DFT results

CaNiAl$_9$ (P6$_3$/mmc, #194)
functional: r2SCAN
average self-force constant of Ca: 36 N/m
average self-force constant of Ni: 163 N/m
average self-force constant of Al: 102 N/m

TlGeI3 (Pnma)
functional: r2SCAN+rVV10
average self-force constant of Tl: 16 N/m
average self-force constant of Ge: 49 N/m
average self-force constant of I: 41 N/m